Computed values

Pd2Pt3Sb2 (C2/m); r2SCAN; Pd-4d N(E_F) per eV per Pd atom 0.33; Pt-5d N(E_F) per eV per Pt atom 0.30; Sb-5s N(E_F) per eV per Sb atom 0.086; Sb-5p N(E_F) per eV per Sb atom 0.34
Al4La3Pt4 (Immm); r2SCAN; La-5d N(E_F) per eV per La atom 0.65; La-4f N(E_F) per eV per La atom 0.071; Pt-5d N(E_F) per eV per Pt atom 0.13; Al-3p N(E_F) per eV per Al atom 0.34
CoFe2Ga2RhTi2 (P-4m2); r2SCAN; Ti-3d N(E_F) per eV per Ti atom 0.036; Fe-3d N(E_F) per eV per Fe atom 0.095; Co-3d N(E_F) per eV per Co atom 0.15; Rh-4d N(E_F) per eV per Rh atom 0.011; Ga-4s N(E_F) per eV per Ga atom 0.00; Ga-4p N(E_F) per eV per Ga atom 0.008
AlAu2Ta (P4mm); r2SCAN; Au-5d N(E_F) per eV per Au atom 0.065; Ta-5d N(E_F) per eV per Ta atom 0.45; Al-3p N(E_F) per eV per Al atom 0.12
GeNa4P4Yb2 (Cc); r2SCAN; Yb-5d N(E_F) per eV per Yb atom 0.019; Yb-4f N(E_F) per eV per Yb atom 2.07; Ge-4s N(E_F) per eV per Ge atom 0.015; Ge-4p N(E_F) per eV per Ge atom 0.008; P-3p N(E_F) per eV per P atom 0.024
CaLaPt10 (Pmmm); r2SCAN; Ca-3d N(E_F) per eV per Ca atom 0.091; La-5d N(E_F) per eV per La atom 0.17; La-4f N(E_F) per eV per La atom 0.049; Pt-5d N(E_F) per eV per Pt atom 0.64
GeRh3Y4 (Pmm2); r2SCAN; Y-4d N(E_F) per eV per Y atom 0.42; Rh-4d N(E_F) per eV per Rh atom 0.30; Ge-4s N(E_F) per eV per Ge atom 0.016; Ge-4p N(E_F) per eV per Ge atom 0.68
As4IrNi3Sr2 (P-4m2); r2SCAN; Sr-4d N(E_F) per eV per Sr atom 0.36; Ni-3d N(E_F) per eV per Ni atom 0.58; Ir-5d N(E_F) per eV per Ir atom 0.95; As-4s N(E_F) per eV per As atom 0.057; As-4p N(E_F) per eV per As atom 0.42